Simulation summary

Co3NiSe4S4 (C2/m) by PET-OMat-S (machine-learned potential) (remark: doubtful: it includes the strain energy of another functional's geometry) => mixing energy relative to Co3NiSe8 and Co3NiS8 in the C2/m structure -6.859 meV per atom